Calculated properties

## Fe$_{2}$LiIO$_{6}$ (R3, #146)
PBEsol results
formation energy per atom: -1.1 eV per atom

## Ga$_{5}$PAsSb$_{3}$ (R3m, #160)
vdW-DF2 results
remark: doubtful: it includes the strain energy of another functional's geometry
formation energy per atom: -0.1 eV per atom

## TlBeGaBr4 (P21/m)
r2SCAN+rVV10 results
formation energy per atom: -0.9 eV per atom

## Ni$_{2}$Ca$_{3}$H$_{9}$ (P$\bar{3}$m1, #164)
r2SCAN results
formation energy per atom: -0.5 eV per atom

## SrPbHf2O6 (P4/mmm)
MS2 results
formation energy per atom: -3.1 eV per atom

## Ba$_{5}$Sb$_{2}$Te (Pnma, #62)
r2SCAN+rVV10 results
formation energy per atom: -1.3 eV per atom

## Rb4TlBr5 (I4/m)
r2SCAN+rVV10 results
formation energy per atom: -1.8 eV per atom

## Al$_{3}$OF$_{7}$ (Cmcm, #63)
r2SCAN results
formation energy per atom: -3.7 eV per atom

## InTe$_{2}$O$_{5}$F (C222$_{1}$, #20)
r2SCAN results
formation energy per atom: -1.5 eV per atom

## Fr4AgBr3 (Cmmm)
PBEsol results
formation energy per atom: -1.3 eV per atom

## Mn2AlO6 (P-31m)
r2SCAN+U results
formation energy per atom: -2.1 eV per atom

## AmCm$_{3}$(PO$_{4}$)$_{4}$ (Cm, #8)
r2SCAN results
formation energy per atom: -3.1 eV per atom